Calculated properties

BiCuOSe (P4/nmm, tetragonal) | a search for surface states (r2SCAN) (remark: may differ on a face or cut of like energy) | calculated extent of unoccupied surface states into the band gap: 0.00 eV | calculated energy by which filled surface states extend into the bandgap: 0.40 eV | calculated energy range of the band gap covered by surface states: 0.40 eV
PrLuSe$_{3}$ (Pnma, orthorhombic) | a search for surface states (r2SCAN+rVV10) (remark: may differ on a face or cut of like energy; 4f levels left out) | calculated extent of unoccupied surface states into the band gap: 0.01 eV | calculated energy by which filled surface states extend into the bandgap: 0.18 eV | calculated energy range of the band gap covered by surface states: 0.19 eV
α-Bi$_{2}$Ti$_{4}$O$_{11}$ | a search for surface states (r2SCAN) | calculated extent of unoccupied surface states into the band gap: 0.00 eV | calculated energy by which filled surface states extend into the bandgap: 0.10 eV | calculated energy range of the band gap covered by surface states: 0.10 eV